Crystal	Symmetry	Case	Method	Remark	Result
Y₂CoIrZn intermetallic	Imm2, no. 44	-	r²SCAN	-	11 component of the elastic stiffness tensor in Voigt notation 153 GPa; 12 component of the elastic stiffness tensor in Voigt notation 78.7 GPa; 13 component of the elastic stiffness tensor in Voigt notation 87.2 GPa; 22 component of the elastic stiffness tensor in Voigt notation 164 GPa; 23 component of the elastic stiffness tensor in Voigt notation 57.1 GPa; 33 component of the elastic stiffness tensor in Voigt notation 161 GPa
R-3c Al2O3(01-12) on P63mc PbI2(0001) [4H polytype], fit 2	-	-	r²SCAN+rVV10	-	work of separation 0.261 J m⁻²; shortest nearest-neighbour distance across the interface 3.20 Å; interface dipole 0.157 eV
Ce2Ni3ZnSi4	P-4m2	-	r²SCAN	-	EFG V_zz (Zn) -2.32 ×10²¹ V/m²; EFG asymmetry parameter η at the Zn site 0.01; size of the Zn NMR quadrupolar coupling C_Q 6.86 MHz; highest-frequency Zn NQR line 2.06 MHz
GaN/La₀.₈Al₀.₂O₁.₅ interface	-	-	r²SCAN with hybrid band edges	a learned potential made the glass	valence band discontinuity ΔE_v (positive if higher in GaN) 0.501 eV
Al2B3N5	R3m	-1.5% biaxial strain in the (0001) plane	r²SCAN+D3(BJ)	-	strain energy 7.609 meV/atom; mean biaxial stress (tension positive) -11.00 GPa
a-Sn₁₇.₇Zn₁₄.₁In₇.₅O₆₀.₇	-	-	r²SCAN+rVV10	a learned potential made the glass	mass per unit volume 6.442 g/cm^3; Young's modulus 119.269 GPa; mean coordination of the cations 5.328; average bond length 2.071 Å; energy of formation -1.712 eV atom⁻¹
ZnCs₂GeTe₄	I4̄2m, no. 121	-	r²SCAN+rVV10	-	formation energy from the elements -0.74 eV atom⁻¹
orthorhombic YCuS₂(100) on hexagonal MoS₂(0001)	-	-	r²SCAN+rVV10 with HSE06 band edges	-	valence band discontinuity ΔE_v (positive if higher in YCuS₂) -0.496 eV; conduction band discontinuity ΔE_c (positive if higher in YCuS₂) 0.709 eV
WFe₂B₂ (tungsten iron boride)	P4₂/mnm, no. 136	-	r²SCAN	the magnetic order is undecided	total magnetic moment per atom 0.48 μB per atom
Mo₄SSeTe₆	P1, no. 1	Mo-site Sc (ScMo) (site 2 of 4), 1/16 substitution	r²SCAN+rVV10	-	total spin magnetic moment of the cell 0.997 Bohr magnetons; max. atomic spin moment m_s 0.325 Bohr magnetons
YAgSe₂ (yttrium silver selenide)	P3̄m1, no. 164	-	CAM-B3LYP	-	calculated band-gap energy 4.71 eV
Ni3(PO4)2	R-3m	-	r²SCAN+U	-	total magnetic moment per atom 0.00 μB per atom